Computed values

r2SCAN gives Hf<sub>2</sub>ScZr<sub>3</sub> (P-62m) a principal EFG component V<sub>zz</sub> at the Sc site of 2.69 ×10²¹ V/m², a Sc quadrupolar asymmetry parameter η<sub>Q</sub> of 0.00, an abs(C<sub>Q</sub>) for Sc of 14.3 MHz, a highest pure quadrupole resonance frequency of scandium of 3.06 MHz, a principal EFG component V<sub>zz</sub> at the Hf site of 9.37 ×10²¹ V/m² and a Hf quadrupolar asymmetry parameter η<sub>Q</sub> of 0.00.
r2SCAN gives Mg<sub>3</sub>Rh<sub>4</sub>Sn (R-3m) a principal EFG component V<sub>zz</sub> at the Sn site of -1.17 ×10²¹ V/m² and a Sn quadrupolar asymmetry parameter η<sub>Q</sub> of 0.00.
r2SCAN gives BiO<sub>6</sub>Ra<sub>2</sub>Y (Fm-3m) a principal EFG component V<sub>zz</sub> at the Ra site of 0.00 ×10²¹ V/m², a principal EFG component V<sub>zz</sub> at the Y site of 0.00 ×10²¹ V/m², a principal EFG component V<sub>zz</sub> at the Bi site of 0.00 ×10²¹ V/m², a principal EFG component V<sub>zz</sub> at the O site of 8.31 ×10²¹ V/m², an O quadrupolar asymmetry parameter η<sub>Q</sub> of 0.00 and an abs(C<sub>Q</sub>) for O of 5.14 MHz.
r²SCAN+rVV10 predicts that Br<sub>8</sub>CsNbTl<sub>2</sub> (P2/m) has a principal EFG component V<sub>zz</sub> at the Cs site of -6.55 ×10²¹ V/m², a Cs quadrupolar asymmetry parameter η<sub>Q</sub> of 0.10, an abs(C<sub>Q</sub>) for Cs of 0.543 MHz, a highest pure quadrupole resonance frequency of cesium of 0.116 MHz, a principal EFG component V<sub>zz</sub> at the Tl site of 14.7 ×10²¹ V/m² and a Tl quadrupolar asymmetry parameter η<sub>Q</sub> of 0.88.
r2SCAN gives AlPt<sub>2</sub>SiSr (P4/nmm) a principal EFG component V<sub>zz</sub> at the Sr site of 2.75 ×10²¹ V/m², a Sr quadrupolar asymmetry parameter η<sub>Q</sub> of 0.00, an abs(C<sub>Q</sub>) for Sr of 20.3 MHz, a highest pure quadrupole resonance frequency of strontium of 3.38 MHz, a principal EFG component V<sub>zz</sub> at the Al site of -0.74 ×10²¹ V/m² and an Al quadrupolar asymmetry parameter η<sub>Q</sub> of 0.00.
r²SCAN+rVV10 gives Ca2AgSi (R3m) a principal EFG component V<sub>zz</sub> at the Ag site of 18.9 ×10²¹ V/m², an Ag quadrupolar asymmetry parameter η<sub>Q</sub> of 0.00, a principal EFG component V<sub>zz</sub> at the Si site of 1.23 ×10²¹ V/m² and a Si quadrupolar asymmetry parameter η<sub>Q</sub> of 0.00.
r2SCAN gives InLa<sub>4</sub>OSn (Cmcm) a principal EFG component V<sub>zz</sub> at the In site of -3.49 ×10²¹ V/m², an In quadrupolar asymmetry parameter η<sub>Q</sub> of 0.63, an abs(C<sub>Q</sub>) for In of 65.2 MHz, a highest pure quadrupole resonance frequency of indium of 10.5 MHz, a principal EFG component V<sub>zz</sub> at the Sn site of -4.73 ×10²¹ V/m² and a Sn quadrupolar asymmetry parameter η<sub>Q</sub> of 0.98.
r2SCAN gives Cr<sub>8</sub>CuGa<sub>3</sub>Se<sub>16</sub> (P-4m2) a principal EFG component V<sub>zz</sub> at the Cu site of 0.15 ×10²¹ V/m², a Cu quadrupolar asymmetry parameter η<sub>Q</sub> of 0.00, an abs(C<sub>Q</sub>) for Cu of 0.774 MHz and a highest pure quadrupole resonance frequency of copper of 0.387 MHz.
r²SCAN+rVV10 predicts that Ba2Rh3AgBi4 (P-4m2) has a principal EFG component V<sub>zz</sub> at the Ba site of -1.96 ×10²¹ V/m², a Ba quadrupolar asymmetry parameter η<sub>Q</sub> of 0.49, an abs(C<sub>Q</sub>) for Ba of 11.2 MHz, a highest pure quadrupole resonance frequency of barium of 5.81 MHz, a principal EFG component V<sub>zz</sub> at the Ag site of 2.27 ×10²¹ V/m² and an Ag quadrupolar asymmetry parameter η<sub>Q</sub> of 0.00.
r²SCAN+U+rVV10 gives ordered K<sub>0.5</sub>Li<sub>0.5</sub>FeBr<sub>4</sub> (P-3) a principal EFG component V<sub>zz</sub> at the K site of -0.146 ×10²¹ V/m², a K quadrupolar asymmetry parameter η<sub>Q</sub> of 0.11, an abs(C<sub>Q</sub>) for K of 0.213 MHz, a highest pure quadrupole resonance frequency of potassium of 0.107 MHz, a principal EFG component V<sub>zz</sub> at the Li site of 0.00 ×10²¹ V/m² and a principal EFG component V<sub>zz</sub> at the Fe site of 0.143 ×10²¹ V/m².
r2SCAN gives Ba<sub>4</sub>Cu<sub>2</sub>O<sub>7</sub> (P2<sub>1</sub>/c) a principal EFG component V<sub>zz</sub> at the Cu site of -10.9 ×10²¹ V/m², a Cu quadrupolar asymmetry parameter η<sub>Q</sub> of 0.28, an abs(C<sub>Q</sub>) for Cu of 57.9 MHz and a highest pure quadrupole resonance frequency of copper of 29.3 MHz.
r2SCAN predicts that O<sub>5</sub>S<sub>2</sub>Sc<sub>2</sub>Ti<sub>2</sub> (I4/mmm) has a principal EFG component V<sub>zz</sub> at the Sc site of 0.26 ×10²¹ V/m², a Sc quadrupolar asymmetry parameter η<sub>Q</sub> of 0.00, an abs(C<sub>Q</sub>) for Sc of 1.39 MHz, a highest pure quadrupole resonance frequency of scandium of 0.297 MHz, a principal EFG component V<sub>zz</sub> at the Ti site of 3.27 ×10²¹ V/m² and a Ti quadrupolar asymmetry parameter η<sub>Q</sub> of 0.00.